La4AsPSe2 (C2) by HSE06 (remark: doubtful: it includes the strain energy of another functional's geometry) => ΔH_mix relative to La2AsSe (C2/c) and La2PSe (C2/c) 1.905 meV/atom